1. Be₂SiS₄ (I4̄2m, tetragonal): r2SCAN+rVV10 volume of the unit cell (Z = 2) 236.2 Å³
2. In4PN3 (P-43m): GGA-PBEsol volume of the unit cell 140.8 Å³, number of atoms in the cell 8
3. Au₂RuO₅ (P2₁/m, monoclinic): r²SCAN volume of the unit cell 238.6 Å³, number of formula units Z 2, volume per atom 14.91 Å³
4. Nb₂Se (P4/nmm, tetragonal): r2SCAN+D3(BJ) volume of the unit cell 112.6 Å³, number of atoms in the cell 6
5. Sr₃GaN₃ (P6₃/m, hexagonal): HSE volume of the unit cell 267.7 Å³, number of formula units Z 2
6. Zr₂Ru₃Sn (P3̄m1, trigonal): r²SCAN volume of the unit cell (6 atoms) 101.4 Å³, volume per atom 16.90 Å³
7. Ga2MoO6 (P42/mnm): r²SCAN volume of the unit cell (Z = 2) 185.8 Å³
8. SrHfTeO6 (P312): r²SCAN volume of the unit cell (9 atoms) 132.4 Å³, volume per atom 14.71 Å³
9. KNaTe (P6₃/mmc, hexagonal): r²SCAN volume of the unit cell 201.8 Å³, number of formula units Z 2
10. CaSnS2 (P4/mmm): HSE volume of the unit cell 95.64 Å³, number of formula units Z 1
11. Na₂Te (Fm3̄m, cubic): HSE volume of the unit cell (12 atoms) 385.7 Å³, volume per atom 32.14 Å³
12. CuFe5N4 (P1): r²SCAN volume of the unit cell 106.5 Å³, number of formula units Z 1, volume per atom 10.65 Å³